First-principles data

Au$_3$RuSc$_4$ [P4/mmm] by DFT-r2SCAN → energy above the ground-state hull 8 meV/atom, atomization energy per atom 4.91 eV/atom, electronic DOS g(E$_F$) 0.56 per eV per atom, unenhanced Sommerfeld coefficient γ 10.56 mJ/(mol K²), mass density 9.76 g cm⁻³, formation energy per atom including spin-orbit coupling -0.848 eV/atom
AgGePd$_6$ [P4/mmm] by DFT-r2SCAN → energy above the ground-state hull 73 meV/atom, atomization energy per atom 4.10 eV/atom, electronic DOS g(E$_F$) 0.62 per eV per atom, unenhanced Sommerfeld coefficient γ 11.76 mJ/(mol K²), mass density 11.23 g cm⁻³
Ba$_2$PtSn$_3$ [Pmm2] by DFT-r2SCAN → energy above the ground-state hull 34 meV/atom, atomization energy per atom 4.05 eV/atom, electronic DOS g(E$_F$) 0.45 per eV per atom, unenhanced Sommerfeld coefficient γ 6.42 mJ/(mol K²), mass density 6.89 g cm⁻³, formation energy per atom including spin-orbit coupling -0.785 eV/atom
B$_6$Sc$_2$Y [P6/mmm] by DFT-r2SCAN → energy above the ground-state hull 31 meV/atom, atomization energy per atom 6.26 eV/atom, electronic DOS g(E$_F$) 0.29 per eV per atom, unenhanced Sommerfeld coefficient γ 6.21 mJ/(mol K²), mass density 4.17 g cm⁻³
Ni$_8$Ti [I4/mmm] by DFT-r2SCAN → energy above the ground-state hull 31 meV/atom, atomization energy per atom 4.83 eV/atom, electronic DOS g(E$_F$) 0.81 per eV per atom, unenhanced Sommerfeld coefficient γ 17.10 mJ/(mol K²), mass density 8.75 g cm⁻³
SrAg4Bi2 [R-3m] by DFT-r2SCAN → energy above the ground-state hull 61 meV/atom, atomization energy per atom 2.80 eV/atom, electronic DOS g(E$_F$) 0.15 per eV per atom, unenhanced Sommerfeld coefficient γ 2.45 mJ/(mol K²), mass density 9.00 g cm⁻³, formation energy per atom including spin-orbit coupling -0.235 eV/atom
Co$_2$Mg$_3$P$_2$ [Cmcm] by DFT-r2SCAN → energy above the ground-state hull 96 meV/atom, atomization energy per atom 3.54 eV/atom, electronic DOS g(E$_F$) 0.31 per eV per atom, unenhanced Sommerfeld coefficient γ 5.18 mJ/(mol K²), mass density 4.15 g cm⁻³
Pd$_4$Pt [I4/m] by DFT-r2SCAN → energy above the ground-state hull 4 meV/atom, atomization energy per atom 4.43 eV/atom, electronic DOS g(E$_F$) 1.29 per eV per atom, unenhanced Sommerfeld coefficient γ 15.20 mJ/(mol K²), mass density 13.73 g cm⁻³, formation energy per atom including spin-orbit coupling -0.020 eV/atom